When inverse Heusler Fe2NiGa is calculated with DFT-PBEsol, the elastic constant C12 is 182.7 GPa, the elastic constant C44 is 138.7 GPa, the maximum local spin moment is 2.623 Bohr magnetons and the VRH Poisson's ratio is 0.339.